Calculated properties

compound  space group  method  result
orthorhombic ScSO  Cmce, no. 64  PBEsol  unit cell volume 329.0 Å³; number of formula units Z 8
fcc Ti  -  LAK  unit cell volume 73.19 Å³; number of atoms in the cell 4; volume per atom 18.30 Å³
Hf3Ru  Immm  r2SCAN  unit cell volume 155.6 Å³; number of formula units Z 2
rhombohedral Sn4CuPd2  R-3m, no. 166  HSE06  unit cell volume (hexagonal axes, Z = 3) 436.6 Å³
orthorhombic ThCoN  Cmcm, no. 63  r2SCAN  unit cell volume 193.0 Å³; number of atoms in the cell 12
cubic AlCuCoTa  F-43m, no. 216  r2SCAN  unit cell volume (Z = 4) 211.5 Å³; volume per atom 13.22 Å³
Y2Ru3Ga9  Cmcm  r2SCAN  unit cell volume 927.4 Å³; number of atoms in the cell 56
HgIn4P4Te  R3m  PBEsol  unit cell volume (hexagonal axes, 30 atoms) 808.5 Å³
orthorhombic In9Ni4Pr11  Cmmm, no. 65  r2SCAN  unit cell volume (Z = 2) 1264 Å³
tetragonal Au2InSb  P4/mmm, no. 123  PBEsol  unit cell volume (4 atoms) 89.75 Å³
hexagonal Laves phase Al2Hf  -  r2SCAN  unit cell volume (12 atoms) 204.4 Å³
Cu2PI  P3m1  PBE+D3(BJ)  unit cell volume 85.15 Å³; number of formula units Z 1